{"compound": "La4Pt", "space_group": "I4/m", "method": "DFT-r2SCAN", "unit cell volume (10 atoms) [Å³]": 333.2, "volume per atom [Å³]": 33.32}
{"compound": "Ta6C5", "space_group": "C2/m", "method": "r²SCAN+SOC", "unit cell volume [Å³]": 262.9, "number of formula units Z": 2, "volume per atom [Å³]": 11.95}
{"compound": "triclinic Bi4Fe3MnO12", "space_group": "P1", "method": "r²SCAN+rVV10", "unit cell volume (20 atoms) [Å³]": 245.0}
{"compound": "tetragonal O4SSr", "space_group": "I41/amd", "method": "DFT-PBE", "unit cell volume (Z = 4) [Å³]": 350.2, "volume per atom [Å³]": 14.59}
{"compound": "tetragonal CaSe2", "space_group": "P4/nmm", "method": "DFT-r2SCAN", "unit cell volume (Z = 2) [Å³]": 144.2, "volume per atom [Å³]": 24.04}
{"compound": "HfZrAl3", "space_group": "C2", "method": "DFT-PBEsol", "unit cell volume [Å³]": 721.2, "number of atoms in the cell": 40, "volume per atom [Å³]": 18.03}
{"compound": "rhombohedral BIn3N7Sc3", "space_group": "R3m", "method": "MACE-MPA-0 (machine-learned potential)", "unit cell volume (hexagonal axes, 42 atoms) [Å³]": 479.0}
{"compound": "SnMoO5", "space_group": "Amm2", "method": "DFT-PBEsol", "unit cell volume [Å³]": 194.8, "number of atoms in the cell": 14}
{"compound": "cubic CeO2", "method": "DFT-HSE06", "unit cell volume (Z = 4) [Å³]": 157.0}
{"compound": "Zr2TiWSi8", "space_group": "C222", "method": "PET-MAD-S 1.6 (machine-learned potential)", "unit cell volume (24 atoms) [Å³]": 359.7}
{"compound": "CaNbPd6", "space_group": "P4/mmm", "method": "DFT-r2SCAN", "unit cell volume (Z = 1) [Å³]": 129.0}
{"compound": "orthorhombic AsBa2O6Ta", "space_group": "Pmm2", "method": "DFT-PBEsol", "unit cell volume (Z = 1) [Å³]": 140.7}
{"compound": "rhombohedral BaBiO3", "method": "DFT (LDA)", "unit cell volume (hexagonal axes) [Å³]": 482.8, "number of formula units Z": 6, "volume per atom [Å³]": 16.09}
{"compound": "orthorhombic Mg4NiRhRu2Sb4", "space_group": "I222", "method": "DFT-PBEsol", "unit cell volume (Z = 2) [Å³]": 454.7, "volume per atom [Å³]": 18.94}
{"compound": "rhombohedral Bi2Cs5Cu", "space_group": "R-3m", "method": "PET-MAD-S 1.6 (machine-learned potential)", "unit cell volume (hexagonal axes) [Å³]": 1095, "number of atoms in the cell": 24}
{"compound": "trigonal B2IrOs7", "space_group": "P3m1", "method": "DFT-PBE", "unit cell volume (10 atoms) [Å³]": 127.9}
{"compound": "hexagonal Mg2N2Ti3", "space_group": "P63/mmc", "method": "DFT-r2SCAN", "unit cell volume [Å³]": 196.6, "number of formula units Z": 2, "volume per atom [Å³]": 14.04}
{"compound": "monoclinic Au6NiZn2", "space_group": "C2/m", "method": "DFT-r2SCAN", "unit cell volume [Å³]": 286.9, "number of formula units Z": 2}
{"compound": "hexagonal OPbRa3", "space_group": "P63/mmc", "method": "r²SCAN+rVV10", "unit cell volume (Z = 2) [Å³]": 361.0}
{"compound": "SrFe2N3", "space_group": "Cmc21", "method": "DFT-r2SCAN", "unit cell volume (24 atoms) [Å³]": 313.2}
{"compound": "tetragonal Na2RaS4Si", "space_group": "I-42m", "method": "MS-B86bl", "unit cell volume (Z = 2) [Å³]": 420.1}
{"compound": "cubic CdCuPd2", "space_group": "Fm-3m", "method": "DFT (LDA)", "unit cell volume [Å³]": 228.7, "number of formula units Z": 4, "volume per atom [Å³]": 14.29}
{"compound": "rhombohedral Cd3Se4Zn", "space_group": "R3m", "method": "DFT-PBEsol", "unit cell volume (hexagonal axes) [Å³]": 639.3, "number of atoms in the cell": 24}
{"compound": "CoNi2Al3", "space_group": "P-3m1", "method": "DFT-r2SCAN", "unit cell volume [Å³]": 70.38, "number of formula units Z": 1, "volume per atom [Å³]": 11.73}
{"compound": "monoclinic CdP4", "space_group": "P21/c", "method": "DFT-PBE", "unit cell volume [Å³]": 211.0, "number of atoms in the cell": 10, "volume per atom [Å³]": 21.10}
{"compound": "trigonal O9PbSn2Sr3", "space_group": "P-3m1", "method": "SCAN", "unit cell volume (Z = 1) [Å³]": 209.8, "volume per atom [Å³]": 13.99}
{"compound": "Ru3Si2", "space_group": "P-3m1", "method": "SCAN", "unit cell volume (Z = 1) [Å³]": 68.07}
{"compound": "cubic AlP", "method": "HSE06+D3", "unit cell volume [Å³]": 159.3, "number of formula units Z": 4}
{"compound": "tetragonal IrY3Zn2", "space_group": "P4/mmm", "method": "r²SCAN+D3(BJ)-ATM", "unit cell volume (Z = 1) [Å³]": 128.7}
{"compound": "hexagonal BaGa3", "space_group": "P63/mmc", "method": "DFT-r2SCAN", "unit cell volume [Å³]": 208.6, "number of atoms in the cell": 8}
{"compound": "MoReSe4", "space_group": "P-6m2", "method": "rev-vdW-DF2", "unit cell volume [Å³]": 121.6, "number of formula units Z": 1}
{"compound": "RbAu", "space_group": "Pm-3m", "method": "DFT-PBEsol", "unit cell volume [Å³]": 65.85, "number of formula units Z": 1}